Task: estimate the MACE-MPA-0 (machine-learned potential) result for trigonal K2CuIrH6 [P-3m1].
Answer: cell volume 141.1 Å³, number of formula units Z 1 and volume per atom 14.11 Å³

Q: What does r2SCAN meta-GGA give for NiAgCu2In2 [P3m1]?
A: The unit-cell volume (Z = 1) is 92.02 Å³.

Task: estimate the DFT-LDA result for rhombohedral HfZrRh2As2 [R3m].
Answer: volume of the unit cell (hexagonal axes) 321.6 Å³ and number of formula units Z 3

Q: What does r2SCAN meta-GGA give for rhombohedral PtFe2Ni [R-3m]?
A: The cell volume V (hexagonal axes, Z = 3) is 153.4 Å³.

Task: estimate the r2SCAN meta-GGA result for Y11Mg9Co4 [Cmmm].
Answer: volume of the conventional unit cell (Z = 2) 1191 Å³

Task: estimate the r²SCAN+D4 result for SbSiTe3 [R-3].
Answer: cell volume (hexagonal axes, 30 atoms) 982.8 Å³

Q: What does r²SCAN+rVV10 give for triclinic C13H13NOSe [P-1]?
A: The unit cell volume (Z = 2) is 555.6 Å³.

Task: estimate the r2SCAN meta-GGA result for orthorhombic YNiTl [Pmma].
Answer: cell volume (18 atoms) 371.0 Å³

Q: What does r2SCAN meta-GGA give for rhombohedral silver chromium disulfide (AgCrS2) [R3m]?
A: The volume of the conventional unit cell (hexagonal axes) is 219.7 Å³ and the number of atoms in the cell is 12.

Q: What does DFT (PBEsol) give for monoclinic CaCuF6 [C2/m]?
A: The volume of the unit cell (16 atoms) is 186.6 Å³ and the volume per atom is 11.67 Å³.

Task: estimate the r2SCAN meta-GGA result for monoclinic LaBiO4 [C2/c].
Answer: conventional cell volume 356.7 Å³ and number of atoms in the cell 24

Q: What does r²SCAN+rVV10 give for tetragonal Ti2TaSn [P4/mmm]?
A: The unit-cell volume is 72.02 Å³, the number of formula units Z is 1 and the volume per atom is 18.01 Å³.

Task: estimate the r²SCAN+rVV10 result for BaCu3Se3 [C2/m].
Answer: volume of the unit cell 592.8 Å³ and number of formula units Z 4

Q: What does PET-OMAD-S+D3(BJ) (machine-learned potential) give for anatase-type zirconia?
A: The unit cell volume is 167.8 Å³ and the number of atoms in the cell is 12.

Task: estimate the r2SCAN meta-GGA result for Mg8ZnAl2 [Immm].
Answer: unit-cell volume 455.4 Å³ and number of atoms in the cell 22

Q: What does r²SCAN+rVV10 give for monoclinic rubidium tetrabromozincate (Rb2ZnBr4) [P2_1/c]?
A: The volume of the unit cell is 950.0 Å³ and the number of atoms in the cell is 28.